Calculated properties

With DFT-PBEsol, we obtain for CrCo6Sn (P4/mmm) (remark: doubtful) a calculated density of 9.624 g/cm³, an average nearest-neighbour interatomic distance of 2.440 Å, an a of 3.574 Å, a c lattice constant of 7.082 Å and an average of the 12 shortest interatomic distances from the Co site of 2.521 Å.
With DFT-r2SCAN, we obtain for Rb2Sr2GeNb2O10 (I4/mmm) a calculated density of 5.37 g/cm³, a formation energy ΔE_cp relative to the most competing phases of 21 meV/atom and an atomization energy per atom of 5.70 eV per atom.
With r²SCAN+rVV10, we obtain for ScGaTe3 (Cmc21) a calculated density of 5.31 g/cm³, a formation energy ΔE_cp relative to the most competing phases of 19 meV/atom and an atomization energy per atom of 3.85 eV per atom.
Calculations on La2Be2SiO7 (C2/c) with DFT-r2SCAN yield a calculated density of 5.25 g/cm³ and an atomization energy per atom of 6.71 eV per atom.